r2SCAN + spin-orbit coupling predicts that hexagonal BaAgSb (P6_3/mmc) (remark: The undoped crystal's own electrons and holes change the coefficient by 10 μV/K or more up to 10¹⁸ per cm³ at 300 K, up to 10¹⁹ at 600 K and up to 10¹⁹ at 900 K, and the second set's often at heavier doping and lower temperature too. Those values hang on the gap, and on giving electrons and holes the same relaxation time. r2SCAN usually makes a gap too narrow. HSE06 gives these bands a gap of 0.33 eV) has a undoped conductivity over relaxation time (300 K) of 0.15 ×10¹⁸ per Ω m s, a undoped conductivity over relaxation time (600 K) of 1.2 ×10¹⁸ per Ω m s and a undoped conductivity over relaxation time (900 K) of 3.1 ×10¹⁸ per Ω m s.

HSE06 + spin-orbit coupling gives monoclinic BiSbTe3 (P2_1/m) a undoped conductivity over relaxation time (300 K) of 0.0071 ×10¹⁸ per Ω m s, a undoped conductivity over relaxation time (600 K) of 0.48 ×10¹⁸ per Ω m s and a undoped conductivity over relaxation time (900 K) of 2.2 ×10¹⁸ per Ω m s.

HSE06 + spin-orbit coupling gives La4N2S3 (Pnnm) a undoped conductivity over relaxation time (a, 900 K) of 5.7e-05 ×10¹⁸ per Ω m s, a undoped conductivity over relaxation time (b, 900 K) of 1.7e-05 ×10¹⁸ per Ω m s and a undoped conductivity over relaxation time (c, 900 K) of 4.4e-05 ×10¹⁸ per Ω m s.

r2SCAN + spin-orbit coupling gives Ba7In2Se6F8 (C2/m) a undoped conductivity over relaxation time (best conducting, 900 K) of 0.00068 ×10¹⁸ per Ω m s, a undoped conductivity over relaxation time (second, 900 K) of 0.00013 ×10¹⁸ per Ω m s and a undoped conductivity over relaxation time (third, 900 K) of 2.3e-05 ×10¹⁸ per Ω m s.

r2SCAN + spin-orbit coupling gives tetragonal BiIn2Te4 (P4/nnc) (remark: The undoped crystal's own electrons and holes change the coefficient by 10 μV/K or more up to 10¹⁸ per cm³ at 900 K, and the second set's often at heavier doping and lower temperature too. Those values hang on the gap, and on giving electrons and holes the same relaxation time. r2SCAN usually makes a gap too narrow. HSE06 gives these bands a gap of 1.17 eV) a undoped conductivity over relaxation time (600 K) of 0.0012 ×10¹⁸ per Ω m s and a undoped conductivity over relaxation time (900 K) of 0.033 ×10¹⁸ per Ω m s.

r2SCAN + spin-orbit coupling predicts that tetragonal BaZnTiSe4 (P4/nbm) has a undoped conductivity over relaxation time (a, 900 K) of 2.8e-05 ×10¹⁸ per Ω m s and a undoped conductivity over relaxation time (c, 900 K) of 6.6e-05 ×10¹⁸ per Ω m s.

HSE06 + spin-orbit coupling gives trigonal GaGeAsS (P3m1) a undoped conductivity over relaxation time (a, 900 K) of 0.00070 ×10¹⁸ per Ω m s and a undoped conductivity over relaxation time (c, 900 K) of 0.0014 ×10¹⁸ per Ω m s.

r2SCAN + spin-orbit coupling gives monoclinic Ag2CdSiTe2Se2 (C2) (remark: The undoped crystal's own electrons and holes change the coefficient by 10 μV/K or more up to 10¹⁹ per cm³ at 900 K, and the second set's often at heavier doping and lower temperature too. Those values hang on the gap, and on giving electrons and holes the same relaxation time. r2SCAN usually makes a gap too narrow. HSE06 gives these bands a gap of 1.18 eV) a undoped conductivity over relaxation time (600 K) of 0.0031 ×10¹⁸ per Ω m s and a undoped conductivity over relaxation time (900 K) of 0.068 ×10¹⁸ per Ω m s.

r2SCAN + spin-orbit coupling predicts that hexagonal molybdenum sulfoselenide (P-6m2) (remark: The undoped crystal's own electrons and holes change the coefficient by 10 μV/K or more up to 10¹⁸ per cm³ at 600 K and up to 10¹⁹ at 900 K, and the second set's often at heavier doping and lower temperature too. Those values hang on the gap, and on giving electrons and holes the same relaxation time. r2SCAN usually makes a gap too narrow. HSE06 gives these bands a gap of 0.97 eV) has a undoped conductivity over relaxation time (a, 600 K) of 0.020 ×10¹⁸ per Ω m s, a undoped conductivity over relaxation time (a, 900 K) of 0.27 ×10¹⁸ per Ω m s, a undoped conductivity over relaxation time (c, 600 K) of 0.0042 ×10¹⁸ per Ω m s and a undoped conductivity over relaxation time (c, 900 K) of 0.050 ×10¹⁸ per Ω m s.

r2SCAN + spin-orbit coupling gives triclinic C12H10Br4Hg2N4 (P-1) (remark: The holes are so heavy that they may hop rather than move in bands, which the calculation assumes) a undoped conductivity over relaxation time (900 K) of 4.9e-05 ×10¹⁸ per Ω m s.

r2SCAN + spin-orbit coupling predicts that tetragonal BTON (P4/mmm) (remark: The undoped crystal's own electrons and holes change the coefficient by 10 μV/K or more up to 10¹⁹ per cm³ at 900 K, and the second set's often at heavier doping and lower temperature too. Those values hang on the gap, and on giving electrons and holes the same relaxation time. r2SCAN usually makes a gap too narrow. HSE06 gives these bands a gap of 1.43 eV) has a undoped conductivity over relaxation time (300 K) of 5.2e-06 ×10¹⁸ per Ω m s, a undoped conductivity over relaxation time (600 K) of 0.0085 ×10¹⁸ per Ω m s and a undoped conductivity over relaxation time (900 K) of 0.16 ×10¹⁸ per Ω m s.

HSE06 + spin-orbit coupling predicts that orthorhombic AgNbS3 (Cmcm) has a undoped conductivity over relaxation time (a, 300 K) of 0.0030 ×10¹⁸ per Ω m s, a undoped conductivity over relaxation time (a, 600 K) of 0.13 ×10¹⁸ per Ω m s, a undoped conductivity over relaxation time (a, 900 K) of 0.58 ×10¹⁸ per Ω m s, a undoped conductivity over relaxation time (b, 300 K) of 0.0030 ×10¹⁸ per Ω m s, a undoped conductivity over relaxation time (b, 600 K) of 0.13 ×10¹⁸ per Ω m s and a undoped conductivity over relaxation time (b, 900 K) of 0.61 ×10¹⁸ per Ω m s.

r2SCAN + spin-orbit coupling gives Na3Bi (Fm-3m) (remark: The undoped crystal's own electrons and holes change the coefficient by 10 μV/K or more up to 10¹⁹ per cm³ at 300 K, up to 10²⁰ at 600 K and up to 10²⁰ at 900 K, and the second set's often at heavier doping and lower temperature too. Those values, of which some even have their sign reversed, hang on the gap, and on giving electrons and holes the same relaxation time. r2SCAN can close a real gap. HSE06 gives these bands no gap) a undoped conductivity over relaxation time (300 K) of 0.60 ×10¹⁸ per Ω m s, a undoped conductivity over relaxation time (600 K) of 1.6 ×10¹⁸ per Ω m s and a undoped conductivity over relaxation time (900 K) of 3.1 ×10¹⁸ per Ω m s.

r2SCAN + spin-orbit coupling predicts that Tl2HgGeTe4 (I-42m) (remark: The undoped crystal's own electrons and holes change the coefficient by 10 μV/K or more up to 10¹⁹ per cm³ at 300 K, up to 10²⁰ at 600 K and up to 10²⁰ at 900 K, and the second set's often at heavier doping and lower temperature too. Those values, of which some even have their sign reversed, hang on the gap, and on giving electrons and holes the same relaxation time. r2SCAN usually makes a gap too narrow. HSE06 gives these bands a gap of 0.32 eV) has a undoped conductivity over relaxation time (a, 300 K) of 0.27 ×10¹⁸ per Ω m s, a undoped conductivity over relaxation time (a, 600 K) of 1.8 ×10¹⁸ per Ω m s, a undoped conductivity over relaxation time (a, 900 K) of 4.2 ×10¹⁸ per Ω m s, a undoped conductivity over relaxation time (c, 300 K) of 0.23 ×10¹⁸ per Ω m s, a undoped conductivity over relaxation time (c, 600 K) of 1.6 ×10¹⁸ per Ω m s and a undoped conductivity over relaxation time (c, 900 K) of 4.1 ×10¹⁸ per Ω m s.

HSE06 + spin-orbit coupling predicts that monoclinic SnSe3 (P2_1/m) has a undoped conductivity over relaxation time (third, 300 K) of 18 ×10¹⁸ per Ω m s, a undoped conductivity over relaxation time (third, 600 K) of 20 ×10¹⁸ per Ω m s and a undoped conductivity over relaxation time (third, 900 K) of 23 ×10¹⁸ per Ω m s.

HSE06 + spin-orbit coupling gives orthorhombic SrAg2GeS4 (I222) a undoped conductivity over relaxation time (900 K) of 0.00052 ×10¹⁸ per Ω m s.

HSE06 + spin-orbit coupling predicts that orthorhombic SrCaZnAsP (Cmc2_1) has a undoped conductivity over relaxation time (a, 900 K) of 0.0017 ×10¹⁸ per Ω m s, a undoped conductivity over relaxation time (b, 900 K) of 0.00040 ×10¹⁸ per Ω m s and a undoped conductivity over relaxation time (c, 900 K) of 0.00067 ×10¹⁸ per Ω m s.

HSE06 + spin-orbit coupling predicts that orthorhombic rubidium graphite (Fddd) has a undoped conductivity over relaxation time (300 K) of 360 ×10¹⁸ per Ω m s, a undoped conductivity over relaxation time (600 K) of 350 ×10¹⁸ per Ω m s and a undoped conductivity over relaxation time (900 K) of 350 ×10¹⁸ per Ω m s.

r2SCAN + spin-orbit coupling predicts that rhombohedral CoAuS2 (R-3m) (remark: The undoped crystal's own electrons and holes change the coefficient by 10 μV/K or more up to 10¹⁹ per cm³ at 600 K and up to 10²⁰ at 900 K, and the second set's often at heavier doping and lower temperature too. Those values, of which some even have their sign reversed, hang on the gap, and on giving electrons and holes the same relaxation time. r2SCAN usually makes a gap too narrow. HSE06 gives these bands a gap of 1.19 eV) has a undoped conductivity over relaxation time (300 K) of 0.00039 ×10¹⁸ per Ω m s, a undoped conductivity over relaxation time (600 K) of 0.11 ×10¹⁸ per Ω m s and a undoped conductivity over relaxation time (900 K) of 0.96 ×10¹⁸ per Ω m s.

r2SCAN + spin-orbit coupling predicts that monoclinic SrCuSbTe3 (P2_1/m) (remark: The undoped crystal's own electrons and holes change the coefficient by 10 μV/K or more up to 10¹⁹ per cm³ at 600 K and up to 10²⁰ at 900 K, and the second set's often at heavier doping and lower temperature too. Those values, of which some even have their sign reversed, hang on the gap, and on giving electrons and holes the same relaxation time. r2SCAN usually makes a gap too narrow. HSE06 gives these bands a gap of 0.89 eV) has a undoped conductivity over relaxation time (third, 300 K) of 7.5e-05 ×10¹⁸ per Ω m s, a undoped conductivity over relaxation time (third, 600 K) of 0.0095 ×10¹⁸ per Ω m s and a undoped conductivity over relaxation time (third, 900 K) of 0.055 ×10¹⁸ per Ω m s.

HSE06 + spin-orbit coupling predicts that orthorhombic InSiP3 (Pnma) has a undoped conductivity over relaxation time (300 K) of 0.00012 ×10¹⁸ per Ω m s, a undoped conductivity over relaxation time (600 K) of 0.046 ×10¹⁸ per Ω m s and a undoped conductivity over relaxation time (900 K) of 0.44 ×10¹⁸ per Ω m s.

r2SCAN + spin-orbit coupling predicts that monoclinic scandium sesquitelluride (C2/m) (remark: The undoped crystal's own electrons and holes change the coefficient by 10 μV/K or more up to 10¹⁹ per cm³ at 300 K, up to 10²⁰ at 600 K and up to 10²⁰ at 900 K, and the second set's often at heavier doping and lower temperature too. Those values, of which some even have their sign reversed, hang on the overlap, and on giving electrons and holes the same relaxation time. r2SCAN can close a real gap. HSE06 gives these bands a gap of 0.22 eV) has a undoped conductivity over relaxation time (300 K) of 3.1 ×10¹⁸ per Ω m s, a undoped conductivity over relaxation time (600 K) of 6.2 ×10¹⁸ per Ω m s and a undoped conductivity over relaxation time (900 K) of 10 ×10¹⁸ per Ω m s.

r2SCAN + spin-orbit coupling gives Sc3InS6 (R3) a undoped conductivity over relaxation time (a, 900 K) of 0.00020 ×10¹⁸ per Ω m s and a undoped conductivity over relaxation time (c, 900 K) of 0.00015 ×10¹⁸ per Ω m s.

HSE06 + spin-orbit coupling gives keutschite (AgCu2AsS4) a undoped conductivity over relaxation time (600 K) of 3e-05 ×10¹⁸ per Ω m s and a undoped conductivity over relaxation time (900 K) of 0.0035 ×10¹⁸ per Ω m s.